Calculated properties

With DFT-r2SCAN, we obtain for monoclinic potassium rhodium neptunium sulfide (K₂Rh₂NpS₆) in C2/m, monoclinic a cohesive energy of 4.39 eV/atom, a density of 4.68 g/cm³ and a formation energy with spin-orbit coupling of -1.240 eV/atom. With DFT-r2SCAN, we obtain for tetragonal La-Mg-Co-Sn compound La₂MgCoSn in P4/mmm, tetragonal an interband ε2 (3 eV) of 15 and an interband ε2 (5 eV) of 6.6. Calculations on monoclinic Rb₅H₃Cl₂ in C2/m, monoclinic with r2SCAN+rVV10 yield a calculated band gap of 3.47 eV. With rev-vdW-DF2, we obtain for monoclinic W₃Se₃S₂Te in Cm, monoclinic (+4.5% [100]/[010] shear strain) a hole mass (harmonic mean over directions) of 0.873 m_e, a median energy of the optical transitions of 3.838 eV, an energy relative to the unstrained cell of 9.983 meV/atom and a shear stress of 3.452 GPa. Calculations on a vertical HfSe₂/PtS₂ heterostructure of monolayers with r2SCAN+rVV10 with HSE06 band edges yield an electron barrier from the lower sheet into the upper of -0.487 eV. Calculations on Rb4GeSiSe6 in Cm with DFT-HSE06 yield a calculated band gap of 2.59 eV. With r2SCAN+rVV10 with HSE06 band edges, we obtain for Li on Sr's site in Sr4BiI5 in C2/m (site 4i at 0.5 0 0.76) (remark: further charges may be stable) an emission width at 300 K (electron capture at charge 0) of 0.32 eV. With r2SCAN+rVV10 shifted to the HSE06 gap, we obtain for BaAl2Te4 in I422 a calculated onset above band gap of 0.91 eV, an onset of direct absorption at 10 per μm of 3.38 eV, a direct absorption at 589 nm of 0.00 per μm and an efficiency of an ideal solar cell 0.5 μm thick by direct absorption of 2.9 %.